* Cu3NaO4 (space group Pm-3n, no. 223): r2SCAN+U maximum atomic magnetic moment μ_max 0.47 μB, magnetisation μ0M 0.07 T, magnitude of the spin polarisation of the Fermi-level density of states 47 %, FM stabilisation energy against the most favourable competing order -19 meV per magnetic atom
* CdMgS2 (space group C2/m, no. 12): r2SCAN meta-GGA number of 4d electrons per cadmium atom in filled states 10, occupied Cd 4d band centre relative to the VBM -7.54 eV, number of 3p electrons per sulfur atom in filled states 5.4, occupied S 3p band centre relative to the VBM -1.88 eV